According to r2SCAN, Cr1 Rh1 Ta6 [I4/mmm, No. 139] has a bulk modulus K of 224 GPa.
At the r2SCAN+rVV10 level, Ca2SnS4 [Pnma] shows a bulk modulus K of 44 GPa.
At the r2SCAN level, Ir1 Mg4 Ru1 Sn2 [P6̄m2, No. 187] shows a bulk modulus K of 97 GPa.
At the PBEsol level, KRbHgTe [F-43m] shows a bulk modulus K of 16 GPa.